{"formula": "MoMnRh2", "sg": "I4/mmm", "xc": "DFT (r2SCAN)", "magnetic moment [μB/formula unit]": 0.00}
{"formula": "WNiSi", "sg": "P-62m", "xc": "DFT (r2SCAN)", "total spin moment [μB per formula unit]": 0.00}
{"formula": "thortveitite-type Ca2As2O7", "xc": "PBE0", "total spin moment [μB per formula unit]": 0.00}
{"formula": "RbKO", "sg": "P-62m", "xc": "r2SCAN+rVV10", "magnetic moment [μB/formula unit]": 0.00}
{"formula": "SrNb2N4", "sg": "P21/c", "xc": "hybrid DFT (HSE06)", "total spin moment [μB per formula unit]": 0.00}
{"formula": "Sr2MnNiSi2", "sg": "P4/nmm", "xc": "DFT (r2SCAN)", "total magnetic moment per formula unit [μB]": 0.00}
{"formula": "MnFe4Pt3Pd4", "sg": "Pmmm", "xc": "v2-sregTM", "remark": "not the ground state", "magnetic moment [μB/formula unit]": 18.53}
{"formula": "Nb6Mn16Si7", "sg": "Fm-3m", "xc": "DFT (r2SCAN)", "net moment per formula unit [μB]": 4.67}
{"formula": "LiTe2", "sg": "I4/mmm", "xc": "r2SCAN+rVV10", "net moment per formula unit [μB]": 0.00}
{"formula": "BaSrMnZn2As2O2", "sg": "I4mm", "xc": "BEEF-vdW", "remark": "other calculations of this phase find no net moment", "magnetic moment [μB/formula unit]": 4.83}
{"formula": "Ca2Co3Ge2", "sg": "Pmma", "xc": "DFT (PBE)", "remark": "another spin order may be lower", "total spin moment [μB per formula unit]": 3.24}
{"formula": "ScTi4C4O", "sg": "P4/nmm", "xc": "DFT (r2SCAN)", "net moment [μB/formula unit]": 0.00}
{"formula": "MnPb2", "sg": "I4/mcm", "xc": "TASK", "remark": "not the ground state", "total moment μ_tot [μB per formula unit]": 4.04}
{"formula": "HgCoO2", "sg": "Pna21", "xc": "DFT (r2SCAN)", "total magnetization per formula unit [μB]": 0.00}
{"formula": "TlAlSe2", "sg": "I4/mcm", "xc": "r2SCAN+rVV10", "net magnetic moment [μB per formula unit]": 0.00}
{"formula": "BiB3O6", "sg": "P-1", "xc": "DFT (r2SCAN)", "magnetic moment [μB per formula unit]": 0.00}